DFT results

## NbNi7As2 [I4/mmm]
r2SCAN meta-GGA results
total spin moment per formula unit: 1.01 μB